DFT results

According to r2SCAN with HSE06 band edges, a phosphorus substitutional on silicon in sillimanite (Al$_{2}$SiO$_{5}$) [No. 62] has a number of unpaired spins in charge state +1 of 0.00, a number of unpaired spins in charge state 0 of 1 and a number of unpaired spins in charge state -1 of 0.00.

At the r2SCAN with HSE06 band edges level, the calcium self-interstitial in cubic antiperovskite Ca$_{3}$SnO (remark: further charges may be stable) shows a number of unpaired spins in charge state +2 of 0.00 and a number of unpaired spins in charge state +1 of 1.

At the r2SCAN with HSE06 band edges level, the fluorine self-interstitial in NaAgZnF$_{4}$ [No. 74] (remark: Its formation energy is below zero at every Fermi level, so either the crystal takes up this defect in bulk, or a competing phase that would limit it isn't listed) shows a number of unpaired spins in charge state 0 of 1 and a number of unpaired spins in charge state -1 of 0.00.

At the r2SCAN with HSE06 band edges level, N on Ga's site in zinc-blende GaN [F-43m] shows a number of unpaired spins in charge state +2 of 0.00, a number of unpaired spins in charge state +1 of 1, a number of unpaired spins in charge state 0 of 0.00 and a number of unpaired spins in charge state -1 of 1.

According to r2SCAN with HSE06 band edges, the silver self-interstitial in AgZnPS$_{4}$ [No. 33] has a number of unpaired spins in charge state +1 of 0.00, a number of unpaired spins in charge state 0 of 1, a number of unpaired spins in charge state -1 of 0.00 and a number of unpaired spins in charge state -3 of 0.00.

At the r2SCAN+rVV10 with HSE06 band edges level, Br on S's site in P2S7 [P21/c] (site 4e at 0.45 0.1 0.62) shows a number of unpaired spins in charge state +1 of 0.00, a number of unpaired spins in charge state 0 of 1 and a number of unpaired spins in charge state -1 of 0.00.

At the r2SCAN with HSE06 band edges level, V on Cu's site in Cu2HgSiSe2S2 [Fmm2] (remark: further charges may be stable) shows a number of unpaired spins in charge state +2 of 2 and a number of unpaired spins in charge state +1 of 3.

According to r2SCAN with HSE06 band edges, a barium substitutional on potassium in KBi$_{4}$F$_{13}$ [No. 82] has a number of unpaired spins in charge state +1 of 0.00, a number of unpaired spins in charge state 0 of 1 and a number of unpaired spins in charge state -1 of 0.00.

At the r2SCAN with HSE06 band edges level, a barium vacancy in tetragonal dibarium magnesium disilicate (remark: further charges may be stable) shows a number of unpaired spins in charge state -1 of 1 and a number of unpaired spins in charge state -2 of 0.00.

At the r2SCAN with HSE06 band edges level, Eu on Bi's site in ε-Bi2O3 [Pccn] shows a number of unpaired spins in charge state 0 of 6 and a number of unpaired spins in charge state -1 of 7.

At the r2SCAN with HSE06 band edges level, a nitrogen substitutional on oxygen in NdMoO$_{4}$Br [No. 2] (2i position, fractional coordinates 0.19, 0.43, 0.7) (remark: further charges may be stable) shows a number of unpaired spins in charge state 0 of 1 and a number of unpaired spins in charge state -1 of 0.00.

According to r2SCAN+rVV10 with HSE06 band edges, a chromium substitutional on tin in TlI-type tin(II) sulfide (remark: By its imaginary polar vibration the perfect crystal would distort at 0 K, and these numbers are for the undistorted form) has a number of unpaired spins in charge state +1 of 3 and a number of unpaired spins in charge state 0 of 4.

At the r2SCAN+rVV10 with HSE06 band edges level, a carbon substitutional on phosphorus in Sr$_{2}$AlGeP [No. 11] shows a number of unpaired spins in charge state 0 of 1 and a number of unpaired spins in charge state -1 of 0.00.

At the r2SCAN with HSE06 band edges level, an oxygen substitutional on tellurium in RuAsTe [No. 14] (remark: further charges may be stable) shows a number of unpaired spins in charge state +2 of 0.00, a number of unpaired spins in charge state 0 of 0.00 and a number of unpaired spins in charge state -1 of 1.

At the r2SCAN with HSE06 band edges level, a fluorine substitutional on oxygen in orthorhombic bismuth metasilicate [No. 36] (8b site (0.25, 0.49, 0.22)) shows a number of unpaired spins in charge state +1 of 0.00, a number of unpaired spins in charge state 0 of 1 and a number of unpaired spins in charge state -1 of 0.00.

According to r2SCAN with HSE06 band edges, a nickel substitutional on zinc in ZnAl$_{10}$O$_{16}$ [No. 160] (remark: further charges may be stable) has a number of unpaired spins in charge state +1 of 3, a number of unpaired spins in charge state 0 of 2 and a number of unpaired spins in charge state -1 of 1.